filled skutterudite Fe4EuSb12 | r²SCAN | average Bader volume per Eu atom: 20.4 Å^3 | average Bader volume per Fe atom: 13.5 Å^3 | average Bader volume per Sb atom: 26.2 Å^3
SrLiP (P6_3/mmc, #194) | r²SCAN | effective mass of electrons: 0.49 m_0